L12 Mg3In (space group Pm-3m) was studied in SevenNet-0 (machine-learned potential), where its unit cell volume equals 91.35 Å³, its number of atoms in the cell equals 4 and its volume per atom equals 22.84 Å³.
Within DFT-LDA, HfS2 (space group I-42d, no. 122) is found to have a unit cell volume (Z = 4) of 304.4 Å³.